Simulation summary

Ba2ZnSbP (space group P21/m), holes / HSE06+SOC / maximum S²σ/τ at 300 K: 4.6 ×10¹⁰ W/(m K² s) / maximum S²σ/τ at 600 K: 12 ×10¹⁰ W/(m K² s) / maximum S²σ/τ at 900 K: 18 ×10¹⁰ W/(m K² s)
Al2SnS4 (space group Cccm), free carriers (electrons) / HSE06+SOC / maximum S²σ/τ at 300 K: 5.1 ×10¹⁰ W/(m K² s) / maximum S²σ/τ at 600 K: 16 ×10¹⁰ W/(m K² s) / maximum S²σ/τ at 900 K: 28 ×10¹⁰ W/(m K² s)
Ba2CaSnTe4 (space group P2/m), electrons / r2SCAN+SOC / maximum S²σ/τ at 300 K: 11 ×10¹⁰ W/(m K² s) / maximum S²σ/τ at 600 K: 31 ×10¹⁰ W/(m K² s) / maximum S²σ/τ at 900 K: 58 ×10¹⁰ W/(m K² s)
Rb3HSe2O8 (space group C2/c), electrons / HSE06+SOC / maximum S²σ/τ at 300 K: 3.0 ×10¹⁰ W/(m K² s) / maximum S²σ/τ at 600 K: 8.2 ×10¹⁰ W/(m K² s) / maximum S²σ/τ at 900 K: 14 ×10¹⁰ W/(m K² s)